[DFT (r2SCAN)] B4GdW [Pbam]: magnitude of the Gd spin magnetic moment with spin-orbit coupling = 6.93 μB, net spin magnetisation including spin-orbit coupling = 6.97 μB per formula unit
[DFT (r2SCAN)] Li5O6U [C2/m]: magnitude of the O spin magnetic moment with spin-orbit coupling = 0.06 μB, net spin magnetisation including spin-orbit coupling = 0.42 μB per formula unit
[DFT (r2SCAN)] NpCm2O6 [P-3m1]: magnitude of the Np spin magnetic moment with spin-orbit coupling = 0.87 μB, magnitude of the Cm spin magnetic moment with spin-orbit coupling = 6.13 μB
[DFT (r2SCAN)] O9Pa3Pu2 [I-4m2]: magnitude of the Pa spin magnetic moment with spin-orbit coupling = 0.27 μB, magnitude of the Pu spin magnetic moment with spin-orbit coupling = 4.31 μB, net spin magnetisation including spin-orbit coupling = 11.69 μB per formula unit
[DFT (r2SCAN)] AuRuZn2 [P4/mmm]: magnitude of the Ru spin magnetic moment with spin-orbit coupling = 0.27 μB, net spin magnetisation including spin-orbit coupling = 0.29 μB per formula unit
[DFT (r2SCAN)] Co4MnSn6 [Cm]: magnitude of the Mn spin magnetic moment with spin-orbit coupling = 4.27 μB
[r2SCAN+U] FeHfO6Ta [P42nm]: magnitude of the Fe spin magnetic moment with spin-orbit coupling = 4.05 μB
[DFT (r2SCAN)] Al2AuFe [P4/mmm]: magnitude of the Fe spin magnetic moment with spin-orbit coupling = 2.25 μB
[DFT (r2SCAN)] Fe6PdPt3 [P21/m]: magnitude of the Pd spin magnetic moment with spin-orbit coupling = 0.35 μB, magnitude of the Pt spin magnetic moment with spin-orbit coupling = 0.44 μB, net spin magnetisation including spin-orbit coupling = 20.07 μB per formula unit
[r2SCAN+rVV10] BiCe6S12 [R-3]: magnitude of the Ce spin magnetic moment with spin-orbit coupling = 0.56 μB, net spin magnetisation including spin-orbit coupling = 2.92 μB per formula unit
[DFT (r2SCAN)] B4Ru4U [I41/acd]: magnitude of the U spin magnetic moment with spin-orbit coupling = 1.54 μB
[r2SCAN+U] Cr2F8W [P-1]: magnitude of the Cr spin magnetic moment with spin-orbit coupling = 3.13 μB, magnitude of the W spin magnetic moment with spin-orbit coupling = 0.88 μB
[DFT (r2SCAN)] Co3PdPt4 [Cmmm]: magnitude of the Co spin magnetic moment with spin-orbit coupling = 2.22 μB, magnitude of the Pd spin magnetic moment with spin-orbit coupling = 0.33 μB, magnitude of the Pt spin magnetic moment with spin-orbit coupling = 0.37 μB, net spin magnetisation including spin-orbit coupling = 8.07 μB per formula unit
[DFT (r2SCAN)] NaO8PuS2 [I-4]: magnitude of the Pu spin magnetic moment with spin-orbit coupling = 4.38 μB, net spin magnetisation including spin-orbit coupling = 4.86 μB per formula unit
[r2SCAN+rVV10] Pb5MnS6 [C2/m]: magnitude of the Mn spin magnetic moment with spin-orbit coupling = 4.40 μB
[r2SCAN+rVV10] Cl6MgNaNp [P-31c]: magnitude of the Np spin magnetic moment with spin-orbit coupling = 3.55 μB, net spin magnetisation including spin-orbit coupling = 3.87 μB per formula unit
[r2SCAN+U+rVV10] Cl6CuHgRb2 [I4/mmm]: magnitude of the Cu spin magnetic moment with spin-orbit coupling = 0.53 μB
[r2SCAN+U+rVV10] NiI3 [R-3]: magnitude of the Ni spin magnetic moment with spin-orbit coupling = 1.39 μB
[r2SCAN+rVV10] Li2PaRb2Se4 [C2/m]: magnitude of the Pa spin magnetic moment with spin-orbit coupling = 0.90 μB
[DFT (r2SCAN)] Sc2Co3Sn [P63/mmc]: magnitude of the Sc spin magnetic moment with spin-orbit coupling = 0.36 μB, magnitude of the Co spin magnetic moment with spin-orbit coupling = 1.69 μB, net spin magnetisation including spin-orbit coupling = 3.52 μB per formula unit
[r2SCAN+U] Ca2MnO6Sb [P21/m]: magnitude of the Mn spin magnetic moment with spin-orbit coupling = 3.40 μB
[r2SCAN+U] Cl6CsU [R-3m]: magnitude of the U spin magnetic moment with spin-orbit coupling = 1.02 μB
[r2SCAN+rVV10] BaRb2Se4U [P2/m]: magnitude of the U spin magnetic moment with spin-orbit coupling = 1.89 μB, net spin magnetisation including spin-orbit coupling = 1.91 μB per formula unit
[DFT (r2SCAN)] Mn2Pt4Zn3 [C2/m]: magnitude of the Mn spin magnetic moment with spin-orbit coupling = 3.97 μB